rev-vdW-DF2 run on tetragonal Nb2Al (space group I4/mcm) finished: unit cell volume = 206.8 Å³, number of formula units Z = 4
r2SCAN meta-GGA run on orthorhombic BaMg2Cu2 (space group Fmmm) finished: unit cell volume = 471.9 Å³, number of atoms in the cell = 20
r2SCAN meta-GGA run on Hg3SSeTe (space group P3m1) finished: unit cell volume (Z = 1) = 181.5 Å³
r2SCAN meta-GGA run on PbEuZr2O6 (space group Imm2) finished: unit cell volume = 279.4 Å³, number of atoms in the cell = 20
GGA-PBEsol run on tetragonal FeCoPt3Ni3 (space group P-4m2) finished: unit cell volume = 99.57 Å³, number of atoms in the cell = 8
r2SCAN meta-GGA run on rhombohedral GeSi3 (space group R-3m) finished: unit cell volume (hexagonal axes) = 497.4 Å³, number of formula units Z = 6, volume per atom = 20.73 Å³
PET-OMat-S+D3(BJ) (machine-learned potential) run on w-AlN finished: unit cell volume (4 atoms) = 41.61 Å³
r2SCAN meta-GGA run on hollandite-type RbV4O8 finished: unit cell volume = 293.3 Å³, number of formula units Z = 2
MACE-MPA-0+D3(BJ) (machine-learned potential) run on triclinic YPSe4 (space group P-1) finished: unit cell volume (Z = 2) = 308.8 Å³
HSE06 hybrid DFT run on Na6OTe2 (space group P-3m1) finished: unit cell volume = 209.8 Å³, number of formula units Z = 1
r²SCAN+rVV10 run on monoclinic MnPS3 (space group C2/m) finished: unit cell volume = 408.6 Å³, number of formula units Z = 4, volume per atom = 20.43 Å³
r2SCAN meta-GGA run on orthorhombic LiZn2GaO4 (space group Pmn21) finished: unit cell volume = 180.5 Å³, number of atoms in the cell = 16
PET-OMAD-S (machine-learned potential) run on monoclinic YAgCd (space group C2/m) finished: unit cell volume = 264.9 Å³, number of atoms in the cell = 12
RPBE run on rhombohedral GeSe (remark: doubtful: it relaxed to a cell whose proportions differ from the given one's by over 8%) finished: unit cell volume (hexagonal axes, Z = 3) = 150.6 Å³
PBE0 run on tetragonal AgAuCdSiSe4 (space group I-4) finished: unit cell volume (Z = 2) = 408.8 Å³, volume per atom = 25.55 Å³
r²SCAN+D3(BJ)-ATM run on bcc Ar (space group Im-3m) finished: unit cell volume = 76.56 Å³, number of atoms in the cell = 2
GGA-PBEsol run on monoclinic Tl4Ga4SeSTe6 (space group Pm) finished: unit cell volume (16 atoms) = 434.3 Å³, volume per atom = 27.14 Å³
GGA-PBEsol run on CdZnSe2 (space group R3m) finished: unit cell volume (hexagonal axes) = 301.1 Å³, number of formula units Z = 3
r²SCAN+U run on monoclinic CsFeAsF6 (space group C2) finished: unit cell volume (18 atoms) = 341.6 Å³, volume per atom = 18.98 Å³
PET-OMat-S (machine-learned potential) run on rhombohedral BaSrPdAl (space group R3m) finished: unit cell volume (hexagonal axes, 12 atoms) = 445.9 Å³, volume per atom = 37.16 Å³
r2SCAN meta-GGA run on cubic perovskite CsCdBr3 (space group Pm-3m) finished: unit cell volume = 170.5 Å³, number of atoms in the cell = 5
r2SCAN meta-GGA run on cubic LiTaOsPb (space group F-43m) finished: unit cell volume (Z = 4) = 263.2 Å³
GGA-PBEsol run on hexagonal SrIn2 (space group P63/mmc) finished: unit cell volume (Z = 2) = 171.8 Å³
r2SCAN meta-GGA run on cubic RhCoAl2 (space group Fm-3m) finished: unit cell volume = 198.7 Å³, number of formula units Z = 4
CHGNet 0.3.0 (machine-learned potential) run on Cu4ScInAl2S4Se4 (space group C2) finished: unit cell volume = 693.2 Å³, number of atoms in the cell = 32
DFT-LDA run on B2 TiOs (space group Pm-3m) finished: unit cell volume = 28.09 Å³, number of atoms in the cell = 2, volume per atom = 14.04 Å³
GGA-PBEsol run on Cd5STe3Se (space group Cm) finished: unit cell volume (20 atoms) = 489.8 Å³
HSE06+D3 run on orthorhombic CaSn2ZnO4 (space group Imm2) finished: unit cell volume = 270.4 Å³, number of formula units Z = 2
GGA-PBE run on tetragonal NbP (space group I41md) finished: unit cell volume (8 atoms) = 127.8 Å³
SevenNet-l3i5 (machine-learned potential) run on tetragonal Nb5Mo4Fe (space group P4/mmm) finished: unit cell volume = 165.9 Å³, number of atoms in the cell = 10
RPBE run on rock-salt ZrC finished: unit cell volume = 106.0 Å³, number of formula units Z = 4, volume per atom = 13.25 Å³
HSE06+D3(BJ) run on triclinic AsP3O4F4 (space group P1) (remark: doubtful: it relaxed to a cell whose proportions differ from the given one's by over 8%) finished: unit cell volume = 193.5 Å³, number of formula units Z = 1